[GGA-PBEsol] TiRh2Sn (Fmmm): conventional cell volume (16 atoms) = 244.2 Å³
[GGA-PBEsol] ZrVN2 (P4/mmm): conventional cell volume = 41.47 Å³, number of atoms in the cell = 4, volume per atom = 10.37 Å³
[SevenNet-0 (machine-learned potential)] tetragonal AlB2N2P (I-4m2, no. 119) (remark: doubtful: it relaxed to a cell whose proportions differ from the given one's by over 8%): conventional cell volume = 108.7 Å³, number of formula units Z = 2
[MACE-MPA-0 (machine-learned potential)] rhombohedral CsZn4P3 (R-3m, no. 166): conventional cell volume (hexagonal axes, Z = 3) = 533.0 Å³, volume per atom = 22.21 Å³
[GGA-PBE] NaLiClBr (R3m): conventional cell volume (hexagonal axes) = 264.4 Å³, number of formula units Z = 3, volume per atom = 22.03 Å³
[SevenNet-0 (machine-learned potential)] Co2GaAl2 (P3m1): conventional cell volume = 67.60 Å³, number of atoms in the cell = 5, volume per atom = 13.52 Å³
[r²SCAN] tetragonal Au8Sn (I4/mmm, no. 139): conventional cell volume = 326.3 Å³, number of formula units Z = 2
[r²SCAN] KNaNb2O6 (Pm): conventional cell volume (10 atoms) = 127.3 Å³
[GGA-PBE] Na2HgSn (F-43m): conventional cell volume (16 atoms) = 400.0 Å³
[r2SCAN+U] monoclinic CoMnSbO6 (C2, no. 5): conventional cell volume = 185.8 Å³, number of formula units Z = 2
[HSE] monoclinic Li2GaScO4 (P2/m, no. 10): conventional cell volume (Z = 1) = 75.66 Å³
[HSE] trigonal mercury(II) oxide (HgO) (P3121, no. 152): conventional cell volume (6 atoms) = 108.8 Å³